r2SCAN+rVV10 with HSE06 band edges predicts that interstitial Cu in CuKS [Pnma] (defect formation energy minimized over growth conditions) has a defect formation energy at mid-gap of 1.46 eV.
r2SCAN with HSE06 band edges gives a substitutional F impurity at the O site in zinc metagermanate ilmenite (defect formation energy minimized over growth conditions) a defect formation energy at mid-gap of -0.49 eV.
r2SCAN+rVV10 with HSE06 band edges gives Mg on La's site in La3Au3Bi4 [I-43d] (in the growth that favours it most) a defect formation energy at mid-gap of 1.05 eV.